Computed values

[DFT (r2SCAN)] V4ZnAsN2 [P-6m2]: Vzz(Zn) = -8.47 ×10²¹ V/m², Zn-site field-gradient asymmetry parameter = 0.04, Zn NQCC (absolute value) = 25.0 MHz, maximum zinc nuclear quadrupole resonance (NQR) frequency = 7.50 MHz, Vzz(As) = -11.1 ×10²¹ V/m², As-site field-gradient asymmetry parameter = 0.15
[DFT (r2SCAN)] Ir₈Y₃B₆ [Fmmm, no. 69]: imaginary part of the dielectric constant due to interband transitions at 0.5 eV = 13, imaginary part of the dielectric constant due to interband transitions at 0.75 eV = 26, imaginary part of the dielectric constant due to interband transitions at 1 eV = 24, imaginary part of the dielectric constant due to interband transitions at 1.25 eV = 24, imaginary part of the dielectric constant due to interband transitions at 1.5 eV = 24, imaginary part of the dielectric constant due to interband transitions at 2 eV = 24
[r2SCAN+U] Ca2CrO4Cl [Pbcm]: opposite-spin valence band edge below the VBM = 1.71 eV, fully spin-polarised energy range at the bottom of the conduction band = 0.88 eV
[hybrid DFT (HSE06)] VCs₃Te₄ [I4̄3m, no. 217]: computed band gap = 1.7 eV
[DFT (r2SCAN)] Mn2C [Pnnm]: μ_0M_s = 1.95 T, spin polarisation P(EF) = -13 %
[hybrid DFT (HSE06)] UAg₂Na₂S₄ [C2/m, no. 12]: computed band gap = 2.3 eV
[r2SCAN+U] Ba4Y2Cu6NiO15 [Cm]: stiffness matrix element C44 = 28.1 GPa, stiffness matrix element C55 = 53.0 GPa, stiffness matrix element C66 = 90.4 GPa, stiffness matrix element C15 = 0.0 GPa, stiffness matrix element C25 = 0.0 GPa, stiffness matrix element C35 = 0.0 GPa
[DFT (r2SCAN)] NbPt2Zn [P4/mmm], (101) surface, ending in half a plane of Zn over Pt: work function Φ = 4.7 eV
[DFT (r2SCAN)] Ti4CBi2 [Pbam]: μ_0M_s = 0.066 T, spin polarisation P(EF) = 15 %
[r2SCAN+U shifted to the HSE06 gap] Mg30ZnCrO32 [P4/mmm]: computed absorption edge offset above Eg = 3.44 eV, absorption threshold for vertical transitions at α = 10 μm⁻¹ = 6.98 eV, α_direct at λ = 589 nm = 0.00 per μm, ideal solar conversion efficiency of a 0.5 micron thick PV cell without phonon-assisted absorption = 0.4 %
[MACE-MPA-0 (machine-learned potential)] YScAl2N4 [C2/m]: bulk elastic modulus = 196 GPa
[DFT (r2SCAN)] TlZnGd [P6₃/mmc, no. 194]: real part of the dielectric constant at a wavelength of 633 nm = 0.37, optical dielectric constant (imaginary part, 633 nm) = 23
[revTPSS] ScTiCuAl3 [P-6m2], 2 + 2 superlattice: DOS near EF (about ±0.4 eV) = 0.597 states/eV per atom
[r2SCAN+rVV10] amorphous Ge₃₁Si₃₈Se₃₁ (at.%) (remark: a learned potential made the glass): mass per unit volume = 3.97 g/cm3
[r2SCAN+rVV10] MgCa₂Cs₃Cl₉ [P3̄m1, no. 164]: formation energy relative to the convex hull = 1 meV/atom, cohesive energy of the solid = 3.94 eV/atom, theoretical density = 3.15 g/cm3
[r2SCAN+rVV10] artroeite (PbAlO₂H₂F₃), evaluated at temperature T = 300 K: median mean free path of heat carriers = 32 nm, v_median of heat-carrying phonons = 2.1 km/s, thermal-conductivity-weighted median phonon lifetime = 13 ps
[DFT (r2SCAN)] InAg₃Ba₄ [Pmm2, no. 25]: bulk elastic modulus = 23 GPa
[DFT (r2SCAN)] PbS₂ [I4/mcm, no. 140]: cell volume per atom = 24 Å^3/atom
[DFT (r2SCAN)] PbNb5Se8 [C2/m]: DOS at EF with SOC = 0.31 per eV per atom
[DFT (r2SCAN)] Sn₃Zn₂Au₄ [C2/m, no. 12]: number of 5d electrons per gold atom in filled states = 9.7, normalized first moment of the occupied Au 5d projected density of states about EF = -5.00 eV, number of 3d electrons per zinc atom in filled states = 10, normalized first moment of the occupied Zn 3d projected density of states about EF = -7.66 eV, number of 5s electrons per tin atom in filled states = 1.8, normalized first moment of the occupied Sn 5s projected density of states about EF = -6.92 eV
[hybrid DFT (HSE06)] ErTlS₂ [R3̄m, no. 166], n-type carriers: Seebeck coefficient α for a doping density of 1e+18/cm³ at 600 K = -659 uV/K, Seebeck coefficient α for a doping density of 1e+19/cm³ at 600 K = -461 uV/K, Seebeck coefficient α for a doping density of 1e+20/cm³ at 600 K = -265 uV/K, Seebeck coefficient α for a doping density of 1e+21/cm³ at 600 K = -96 uV/K
[DFT (r2SCAN)] Zr2MnAu [P4/mmm]: Curie temperature (Tc) = 1090 K, mean-field critical temperature = 1540 K, TCW = 1540 K
[DFT (r2SCAN)] ordered MnFeHf₀.₅Zr₀.₅Si₂ [C222, no. 21]: total magnetic moment per atom = 1.0 μ_B/atom
[HSE06+D3(BJ)] Ga₂InHg₃Te₃I₃ [P31m, no. 157]: bulk elastic modulus = 26 GPa
[r2SCAN+U shifted to the HSE06 gap] TiSn₂V₃P₆O₂₄ [P1, no. 1]: computed absorption edge offset above Eg = 0.02 eV, absorption threshold for vertical transitions at α = 10 μm⁻¹ = 1.92 eV, α_direct at λ = 589 nm = 17 per μm, ideal solar conversion efficiency of a 0.5 micron thick PV cell without phonon-assisted absorption = 14.1 %
[DFT (r2SCAN)] NiPt2 [Cmcm]: N(EF) = 0.97 per eV per atom
[r2SCAN with HSE06 band edges] Ca2Ge [Fm-3m], Ge vacancy, in the growth that favours it most (remark: further charges may be stable): energy of defect formation with the Fermi level at the gap centre = 0.33 eV
[r2SCAN+U shifted to the HSE06 gap] V₄BaO₈ [C2/m, no. 12]: n(0) = 2.24, high-frequency dielectric constant ε∞ = 5.00, real refractive index (589 nm) = 2.62, Δn (long-wavelength limit) = 0.607, Δn(589 nm) = 1.571, absorption threshold for vertical transitions at α = 1 μm⁻¹ = 1.69 eV
[hybrid DFT (HSE06)] ordered BeTe₀.₆Se₀.₄ [I4̄m2, no. 119]: computed minimum direct band gap = 2.70 eV, computed Eg (with SOC) = 2.36 eV, computed direct band gap with SOC = 2.41 eV
[DFT (r2SCAN)] TcBaF₆ [R3̄, no. 148]: electron mass m* in the basal (ab) plane = 9.5 m_e, conduction-band effective mass along c = 10 m_e
[DD-RSH-CAM] 3C-SiC [F-43m], F on C's site (remark: further charges may be stable): ε(+2/+3) − Ev = 1.14 eV, Ec − ε(+2/+3) = 1.31 eV, ε(+1/+2) − Ev = 1.61 eV, Ec − ε(+1/+2) = 0.85 eV, Ec − ε(0/+1) = 0.04 eV
[DFT (r2SCAN)] ScTlS₂ [P6₃/mmc, no. 194]: vibrational free energy at 50 K = 30 meV/atom, vibrational free energy at 100 K = 25 meV/atom, vibrational free energy at 200 K = 2 meV/atom, vibrational free energy at 298 K = -31 meV/atom, vibrational free energy at 600 K = -175 meV/atom, vibrational free energy at 1000 K = -425 meV/atom